At the r2SCAN+rVV10 level, Na2MnHf2Se6 in C2/m shows a net magnetic moment μ of 0.0 μ_B/atom.